DFT results

With PBE+U, we obtain for Ba3Sr2Cr5O14 (P-3m1) a magnetic moment of 0.00 μB/formula unit.

Calculations on GdB6 (Pm-3m, No. 221) with DFT (LDA) (remark: in its own antiferromagnetic order) yield a magnetic moment of 0.00 μB per formula unit.

With DFT-PBEsol, we obtain for V2Fe3Ni4 (C2/m) (remark: doubtful) a total magnetic moment of 5.63 μB/formula unit.

Calculations on Mo2RuB2 (P4/mbm, No. 127) with DFT-r2SCAN yield a total magnetic moment of 0.00 μB/formula unit.

With DFT-r2SCAN, we obtain for EuO (Fm-3m, No. 225) a net magnetic moment per formula unit of 7.0 μB.

Calculations on Mg2SnSiN4 (I-42m, No. 121) with DFT-r2SCAN yield a net magnetic moment of 0.00 μB per formula unit.

Calculations on Hf5Mn4Ni (P4/mmm, No. 123) with DFT-r2SCAN yield a total magnetic moment per formula unit of 0.00 μB.

With DFT (LDA), we obtain for Mn5Fe (Cmmm) a net moment of 0.00 μB per formula unit.

With HLE17, we obtain for Co3Cu (P-6m2, No. 187) (remark: another spin order may be lower) a net magnetic moment of 4.94 μB per formula unit.

With DFT-r2SCAN, we obtain for C15 LaIr2 a total magnetic moment of 0.00 μB per formula unit.

With r2SCAN+rVV10, we obtain for Pd5AgP (P4/mmm, No. 123) a magnetic moment per formula unit of 0.00 μB.

With DFT-r2SCAN, we obtain for FeIrCuGa (F-43m, No. 216) a magnetic moment of 3.17 μB/formula unit.

With OFR2, we obtain for Mn5Au (P-62m, No. 189) (remark: another spin order may be lower) a magnetic moment of 18.52 μB/formula unit.

Calculations on LaGeSe3 (P21/c, No. 14) with r2SCAN+rVV10 yield a magnetic moment of 0.00 μB per formula unit.

With DFT-r2SCAN, we obtain for CaRhSi (P213) a magnetic moment of 0.00 μB/formula unit.

With LAK, we obtain for CaCu5-type LaCo5 a total magnetic moment of 7.64 μB per formula unit.

Calculations on MnGeP2 chalcopyrite with r2SCAN+D4 (remark: in its own antiferromagnetic order) yield a total spin moment per formula unit of 0.00 μB.

With DFT-r2SCAN, we obtain for CrMn3Sb4 (P2/m) a total magnetic moment per formula unit of 14.6 μB.

Calculations on Ag2FeVS4 (Amm2, No. 38) with DFT-HSE06 (remark: not the ground state) yield a total magnetic moment of 1.00 μB/formula unit.

Calculations on KFeO2 (P41212, No. 92) with r2SCAN+U yield a net moment of 0.00 μB per formula unit.

With DFT (LDA), we obtain for Zr3ZnO (Cmcm) a magnetic moment per formula unit of 0.00 μB.

Calculations on KHgCoCl5 (C2/c) with r2SCAN+U+rVV10 yield a magnetic moment of 0.00 μB per formula unit.

With DFT-r2SCAN, we obtain for LuCrSeS (R3m, No. 160) a net moment of 5.0 μB per formula unit.

With DFT (LDA), we obtain for Fe5Ni (Cmmm, No. 65) a total magnetic moment per formula unit of 12.73 μB.